Calculated properties

[DFT-PBEsol] low cristobalite (SiO2): cell volume V (12 atoms) = 179.1 Å³
[DFT-r2SCAN] rhombohedral La2Al3I15 in R32, No. 155: volume of the unit cell (hexagonal axes, Z = 3) = 4244 Å³
[DFT-PBEsol] tetragonal LaNi2P2 in I4/mmm, No. 139: unit-cell volume (Z = 2) = 149.1 Å³
[DFT-r2SCAN] monoclinic BaLaFeAsO6 in Cm, No. 8: unit cell volume (Z = 2) = 246.1 Å³
[DFT-PBEsol] tetragonal HgCdTe2 in I-42d, No. 122: unit cell volume (16 atoms) = 549.3 Å³, volume per atom = 34.33 Å³
[EAM (force field)] monoclinic Ti2CuAl3 in Pm, No. 6 (remark: doubtful: it relaxed to a cell whose proportions differ from the given one's by over 8%): volume of the conventional unit cell = 100.1 Å³, number of formula units Z = 1, volume per atom = 16.69 Å³
[DFT-PBE] AlGaAs2 in P3m1: cell volume (4 atoms) = 94.53 Å³
[DFT-r2SCAN] YCd2 in P6/mmm: unit cell volume = 73.04 Å³, number of atoms in the cell = 3